DFT results

With r²SCAN + SOC, we obtain for As1 Sb1 Sn1 Zn1 [R3m, rhombohedral] (remark: The undoped crystal's own electrons and holes change the coefficient by 10 μV/K or more up to 10¹⁹ per cm³ at 300 K, up to 10²⁰ at 600 K and up to 10²⁰ at 900 K, and the second set's often at heavier doping and lower temperature too. Those values, of which some even have their sign reversed, hang on the overlap, and on giving electrons and holes the same relaxation time. r2SCAN can close a real gap. HSE06 gives these bands a gap of 0.24 eV) a Seebeck coefficient at zero doping and T = 300 K of -47 μV K⁻¹, a Seebeck coefficient at zero doping and T = 600 K of -62 μV K⁻¹ and a Seebeck coefficient at zero doping and T = 900 K of -61 μV K⁻¹.
Calculations on Pd1 Pt4 Sb2 [P4/mmm, tetragonal] with r2SCAN yield a PDOS(E$_F$) of palladium 4d orbitals per eV per atom of Pd of 0.39, a PDOS(E$_F$) of platinum 5d orbitals per eV per atom of Pt of 0.33, a PDOS(E$_F$) of antimony 5s orbitals per eV per atom of Sb of 0.15 and a PDOS(E$_F$) of antimony 5p orbitals per eV per atom of Sb of 0.31.
Calculations on Ba3 O9 Sn2 V1 [C2/m, monoclinic] with r²SCAN+U yield a C$_{44}$ of 99.1 GPa, a C$_{55}$ of 102 GPa, a C$_{66}$ of 103 GPa, a C$_{15}$ of -0.1 GPa, a C$_{25}$ of 9.6 GPa and a C$_{35}$ of 3.7 GPa.
With r2SCAN, we obtain for Cr1 Mn5 Ta6 [Cmmm, orthorhombic] a ⟨V$_{Bader}$⟩(Ta) of 14.7 Å³, a ⟨V$_{Bader}$⟩(Cr) of 12.8 Å³ and a ⟨V$_{Bader}$⟩(Mn) of 13.8 Å³.
With DD-RSH-CAM, we obtain for interstitial H in orthorhombic MgSiN2 [Pna21] a (1−/1+) charge transition level above the VBM of 4.08 eV and a (1−/1+) charge transition level below the CBM of 2.36 eV.
Calculations on Fe1 In5 Ru4 [P4/mmm, tetragonal] (on the lattice of FeCo4In5) with PBEsol+DMFT yield a max. long-lived d moment (PM state) of 1.509 μB, an instantaneous d-shell moment (maximum over sites) of 2.142 μB and an effective mass enhancement of 2.162.
Calculations on β-Al1.5Ga0.5O3/β-Al1.25In0.5Ga0.25O3 on β-Al0.75Ga1.25O3(001) with a dielectric-dependent hybrid + SOC (remark: this method failed a lab check: barrier for holes) yield a valence-band edge of the first layer above that of the second layer of -0.301 eV.
Calculations on Cu3 Ta1 [Fm$\bar{3}$m, cubic] with PBEsol yield an average DOS within approximately ±0.2 eV of the Fermi level of 0.361 states/eV per atom, an average Fermi velocity of 4.528 10⁵ m/s, a G$_{VRH}$ of 52.00 GPa, a VRH Young's modulus of 143.3 GPa, a direction-averaged Drude plasma frequency of 4.075 eV and a ρ$_{0λ}$ averaged over transport directions of 14.86 10⁻¹⁶ Ω m².
With PBEsol, we obtain for neutral antisite Pt on the Si sublattice (PtSi) in La1 Pt2 Si1 Zn1 [P4/nmm, tetragonal] (30-atom cell) an average DOS within approximately ±0.4 eV of the Fermi level of 0.607 states/eV per atom.
Calculations on S4 Sc5 Si1 [I4/m, tetragonal] with r2SCAN yield a K$_0$ of 98 GPa.
With r2SCAN, we obtain for Ir2 Mg2 Zn1 [Immm, orthorhombic] a resistivity–mean free path product along the worst axis of 52.5 ×10⁻¹⁶ Ω m².
Calculations on Ca5 Ge2 N6 [C2/m, monoclinic] with r²SCAN shifted to the HSE06 gap yield a n(589 nm) at 34° from c of 2.24, a refractive index for 589 nm light polarised at an angle of 41° to the a-axis of 2.32 and a n$_b$(589 nm) of 2.33.